DFT results

DFT (PBEsol) predicts that the uranium manganese oxide UMnO4 (Imma, orthorhombic) has a maximum local spin moment of 4.114 μ_B.
r2SCAN with HSE06 band edges gives a Dy_Zr center in Zr3O3N2 (Cmcm, orthorhombic) (site 4c at 0 0.19 0.25) (remark: further charges may be stable; 4f levels left out) a (0/−1) acceptor level above the valence band of 0.45 eV and a (0/−1) acceptor level below the conduction band of 3.63 eV.